Task: estimate the r2SCAN result for Ti6PdSb [No. 200].
Answer: unit cell volume (Z = 1) 134.2 Å³ and volume per atom 16.78 Å³

Task: estimate the HISS result for Sc6WO12 [No. 148].
Answer: unit cell volume (hexagonal axes) 639.3 Å³, number of atoms in the cell 57 and volume per atom 11.22 Å³

Task: estimate the r²SCAN+U result for Na5Co2F12 [P1].
Answer: unit cell volume 240.5 Å³, number of atoms in the cell 19 and volume per atom 12.66 Å³

Task: estimate the r2SCAN result for Pd2Ge [No. 194].
Answer: unit cell volume 89.75 Å³ and number of atoms in the cell 6

Task: estimate the LDA result for TiCo6Ge6 [No. 191].
Answer: unit cell volume (13 atoms) 159.3 Å³

Task: estimate the HSE06 result for Cu2GaAlS2Se2 [C2].
Answer: unit cell volume (16 atoms) 325.8 Å³

Task: estimate the MACE-MPA-0 (machine-learned potential) result for Gd2SbO2 [No. 139].
Answer: unit cell volume (Z = 2) 204.1 Å³

Task: estimate the LDA result for Sc4ZrFe5 [No. 123].
Answer: unit cell volume (10 atoms) 141.7 Å³